We ran PBEsol + SOC on α-PdBi2 [C2/m] and found that its r.m.s. band velocity at the Fermi level is 0.61 ×10⁶ m/s, its logarithmic average phonon frequency ω_log is 7.4 meV, its ħω̄_2 is 8.9 meV, its product λ⟨ω²⟩ of electron-phonon coupling strength and mean-square phonon energy is 40 meV², its λ-weighted median phonon energy is 7.6 meV and its high-energy cut-off of the phonon spectrum is 21 meV.
When Ba(N3)Cl [#11] is calculated with r2SCAN+U ΔSCF, scaled to measurement, the estimated energy of the first Ce³⁺ 4f–5d absorption band is 4.16 eV.